First-principles data

- Cu2 In2 S1 Te3 (space group C2): r²SCAN+rVV10 m* of holes at 20° from the a-axis 0.47 mₑ, hole effective mass along b 0.66 mₑ, hole eff. mass (20° from ab-plane normal) 1.0 mₑ